First-principles data

tetragonal CrNiMg<sub>6</sub>O<sub>8</sub> [P4/mmm, tetragonal] / r²SCAN+U / mean Bader basin volume V<sub>Bader</sub> of Mg: 4.5 Å3 / mean Bader basin volume V<sub>Bader</sub> of Ni: 8.6 Å3 / mean Bader basin volume V<sub>Bader</sub> of Cr: 9.2 Å3 / mean Bader basin volume V<sub>Bader</sub> of O: 13.3 Å3
monoclinic C<sub>20</sub>H<sub>28</sub>Na<sub>2</sub>O<sub>26</sub>Zn [C2/m, monoclinic] / r²SCAN+rVV10 / mean Bader basin volume V<sub>Bader</sub> of Na: 8.7 Å3 / mean Bader basin volume V<sub>Bader</sub> of Zn: 8.8 Å3 / mean Bader basin volume V<sub>Bader</sub> of H: 2.2 Å3 / mean Bader basin volume V<sub>Bader</sub> of C: 7.6 Å3 / mean Bader basin volume V<sub>Bader</sub> of O: 17.5 Å3
Cs3Cd2GeCl9 [P-3m1] / r²SCAN+rVV10 / mean Bader basin volume V<sub>Bader</sub> of Cs: 36.9 Å3 / mean Bader basin volume V<sub>Bader</sub> of Cd: 15.5 Å3 / mean Bader basin volume V<sub>Bader</sub> of Ge: 15.4 Å3 / mean Bader basin volume V<sub>Bader</sub> of Cl: 30.2 Å3
tetragonal PdBa<sub>2</sub>O<sub>4</sub> [I4/mmm, tetragonal] / r²SCAN / mean Bader basin volume V<sub>Bader</sub> of Ba: 23.0 Å3 / mean Bader basin volume V<sub>Bader</sub> of Pd: 10.8 Å3 / mean Bader basin volume V<sub>Bader</sub> of O: 13.1 Å3